Task: estimate the HSE06 result for Pb at the Sn position in thoreaulite (Ta₂SnO₆) (1 out of 4).
Answer: lattice parameter a 17.30 Å, unit cell dimension b 4.870 Å, cell parameter along the c axis 5.573 Å, avg. dopant–NN distance (4 neighbors) 2.417 Å and relative change in volume per atom 0.377 %

Task: estimate the HSE06 result for a (101̄0)-oriented surface of BaMnP₂Se₈ in P3̄ (10.5 Å thin film).
Answer: largest atomic spin magnetic moment 3.870 μ_B

Task: estimate the r²SCAN+rVV10 result for Pb(AsF6)F in P-1.
Answer: bulk modulus K 41 GPa

Task: estimate the r2SCAN result for Li₂DySbS₄ in P2/m.
Answer: electron band mass 0.45 m_e

Q: What does r2SCAN give for Ca₄MgB₃N₆ in Im3̄m?
A: The average Bader charge of Ca is 1.47 e, the average Bader charge of Mg is 1.74 e, the average Bader charge of B is 2.09 e and the average Bader charge of N is -2.31 e.

Q: What does r2SCAN give for CaZnAl3 in I4mm?
A: The number of electrons in occupied 3d states per Zn atom is 9.9, the centre of gravity of the occupied Zn 3d states with respect to the Fermi energy is -7.82 eV, the number of electrons in occupied 3p states per Al atom is 2.6 and the centre of gravity of the occupied Al 3p states with respect to the Fermi energy is -3.16 eV.

Q: What does HSE06 give for Rb3BS3 in P21/c?
A: The clamped-ion dielectric permittivity ε(∞) is 3.14, the n is 1.77, the birefringence Δn is 0.071, the below-gap reflectance is 0.078 and the electronic polarisability is 20.2 Å³ per formula unit.

Task: estimate the r²SCAN+rVV10 result for Ag₂HgSiSe₃S in Cm.
Answer: convex hull distance ΔE_hull 42 meV/atom, cohesive energy E_c 3.20 eV atom⁻¹, density 6.11 g/cc and ΔH_f (incl. SOC) -0.319 eV atom⁻¹

Task: estimate the HSE06 result for a Se monovacancy in SrAgScSe₃ in Pnma (direct coordinates 0.12 0.25 0.87, Wyckoff symbol 4c) (remark: further charges may be stable).
Answer: transition level ε(2+/0) measured from the VBM 0.35 eV and transition level ε(2+/0) measured down from the CBM 1.35 eV

Task: estimate the r2SCAN result for ZrCuSiAs-type LaMnAsO in P4/nmm (600 K).
Answer: intragrain lattice thermal conductivity along a for a grain size of 100 nm 4.8 W/m·K, intragranular κ_lat along the b axis (grain size 100 nm) 4.8 W/m·K and phonon thermal conductivity in the c direction inside one 100 nm grain 1.4 W/m·K

Q: What does HSE06 give for Sr(NH3)2I2 in C2/m?
A: The calculated bandgap is 4.93 eV.

Task: estimate the mBEEF result for a neutral Hg monovacancy in ordered HgS₀.₂₅Se₀.₂₅Te₀.₅ in I4̄2m (32-atom supercell, elemental reference states) (remark: doubtful: it includes the strain energy of another functional's geometry).
Answer: formation energy E_f 1.83 eV